Computed values

Compound & Symmetry & System & Functional & Remark & Result & measured \\
\hline
TlRhSnBr6 & P1 & - & vdW-DF-cx & - & volumetric mass density 5.83 g cm⁻³; energy above the lowest-energy combination of other phases 14 meV per atom & - \\
hexagonal Ti$_3$C$_2$O & #194 & element: O & a learned potential, harmonic, on a structure that the potential relaxed and DFT didn't & - & frequency of the softest zone-centre optic mode with a machine-learning interatomic potential (negative when imaginary) 73 cm-1; ω$_{max}$(Γ) (MLIP, no LO-TO splitting) 684 cm-1; lowest phonon frequency at cell-doubling wavevectors from a machine-learning potential (negative if imaginary) 49 cm-1; most negative phonon frequency (MLIP, 0 if no imaginary modes) 0 cm-1; highest phonon frequency from a machine-learned interatomic potential 715 cm-1; average vibrational frequency calculated with a machine-learned force field 417 cm-1 & - \\
hexagonal Hf$_{12}$Ti$_9$Mo$_4$Sn$_{15}$ & #193 & - & DFT-LDA & - & net magnetic moment μ 0.00 μ_B/atom & - \\
hexagonal KGeAs & #186 & - & DFT (r2SCAN) & - & enthalpy of formation -0.40 eV atom⁻¹ & - \\
tetragonal BeZnS$_2$ & #115 & -2.4% uniaxial deformation along [001] & DFT (PBEsol) & - & B$_0$ 91 GPa & - \\
triclinic Al$_5$InAs$_3$P$_3$ & #1 & - & DFT (PBEsol) & - & volume per atom 22.4 Å^3/atom & - \\
wurtzite magnesium selenide & - & P = 4.5 GPa & DFT (PBEsol) & without LO-TO splitting & ω$_{max}$(Γ) 317 cm-1 & - \\
fluorite calcium difluoride & - & - & RPBE & - & calculated E$_g$ 7.11 eV & band gap 11.8 eV \\
rhombohedral Rb$_2$WO$_3$(TeO$_3$) & #160 & - & DFT (r2SCAN) & - & volumetric mass density 5.97 g cm⁻³; cohesive energy of the solid 4.79 eV atom⁻¹ & - \\
GaAlSb2 & P-4m2 & - & HSE06@PBE & - & calculated lowest direct band-gap energy E$_{dir}$ 1.140 eV & - \\
trigonal MoPoO$_4$(SeO$_3$) & #156 & - & r2SCAN+D4 & - & volumetric mass density 5.55 g cm⁻³; energy above the lowest-energy combination of other phases 57 meV per atom & - \\
D022 TiAl3 & I4/mmm & - & DFT (PBE) & - & lowest zone-center optical phonon frequency (negative if imaginary) 193.3 cm-1 & - \\
tetragonal Ac$_2$PdTl$_4$In$_4$ & #123 & - & DFT (r2SCAN) & - & net magnetic moment μ 0.00 μ_B/atom & - \\
orthorhombic SbO$_2$F & #36 & - & r2SCAN+rVV10 & - & volume per atom 12.3 Å^3/atom & - \\
In2CS & R3m & (11-20) surface, 3.8 Å film & DFT (PBE) & - & calculated lowest direct band-gap energy E$_{dir}$ 1.540 eV & - \\
OsO2Cl & Cmcm & - & r2SCAN, for the best-conducting or the mean polarisation & above a zero of ε1 at 3.27 eV that is too damped to count & ħω_p of the lowest plasmon (most conductive polarisation or polarisation average) 5.26 eV & - \\